{"formula": "ScNbRuIn", "sg": "P4mm", "xc": "r2SCAN", "cell volume (Z = 1) [Å³]": 74.76}
{"formula": "Na2Ca6Mn8H3Si15BO45", "sg": "P1", "xc": "r²SCAN+U", "cell volume V [Å³]": 916.0, "number of formula units Z": 1, "volume per atom [Å³]": 11.45}
{"formula": "NbTaC", "sg": "R3m", "xc": "SevenNet-0 (machine-learned potential)", "cell volume V (hexagonal axes, Z = 3) [Å³]": 128.0}
{"formula": "SrBi2O4 (strontium bismuth oxide)", "sg": "R-3m", "xc": "CHGNet 0.3.0+D3(BJ) (machine-learned potential)", "volume of the unit cell (hexagonal axes) [Å³]": 387.3, "number of atoms in the cell": 21, "volume per atom [Å³]": 18.44}
{"formula": "Pt5CdSi (platinum cadmium silicide)", "sg": "P4/mmm", "xc": "r2SCAN", "cell volume [Å³]": 111.0, "number of formula units Z": 1}
{"formula": "AsSb", "sg": "P63/mmc", "xc": "r²SCAN+D3(BJ)", "cell volume (4 atoms) [Å³]": 97.42, "volume per atom [Å³]": 24.35}
{"formula": "Zr2FeSe2S2", "sg": "Cm", "xc": "PBE", "unit cell volume [Å³]": 300.3, "number of formula units Z": 2}
{"formula": "CuInSn", "sg": "I4mm", "xc": "PBEsol", "volume of the conventional unit cell [Å³]": 120.5, "number of atoms in the cell": 6}
{"formula": "MoAs (molybdenum arsenide)", "sg": "P63/mmc", "xc": "PBEsol", "volume of the unit cell [Å³]": 126.8, "number of atoms in the cell": 8, "volume per atom [Å³]": 15.85}
{"formula": "Cu3Au-type ScPt3", "xc": "optB88-vdW", "cell volume V (Z = 1) [Å³]": 64.32}
{"formula": "BeB2O4", "sg": "C2/c", "xc": "r²SCAN+rVV10", "unit cell volume [Å³]": 255.6, "number of formula units Z": 4}
{"formula": "MoSnSi (molybdenum tin silicide)", "sg": "P3212", "xc": "r2SCAN", "unit cell volume [Å³]": 147.9, "number of formula units Z": 3}
{"formula": "Cu2CdHfSe4 (copper cadmium hafnium selenide)", "sg": "I-42m", "xc": "MACE-MPA-0 (machine-learned potential)", "unit cell volume (16 atoms) [Å³]": 402.7, "volume per atom [Å³]": 25.17}
{"formula": "SrLuPd2 intermetallic", "sg": "Fm-3m", "xc": "r2SCAN", "unit cell volume (16 atoms) [Å³]": 354.9}
{"formula": "MgY2Zn3Cd intermetallic", "sg": "Cm", "xc": "PBEsol", "unit cell volume [Å³]": 285.5, "number of atoms in the cell": 14}
{"formula": "Ag2InSn", "sg": "P-6m2", "xc": "PET-MAD-S 1.6 (machine-learned potential)", "volume of the conventional unit cell [Å³]": 85.33, "number of atoms in the cell": 4, "volume per atom [Å³]": 21.33}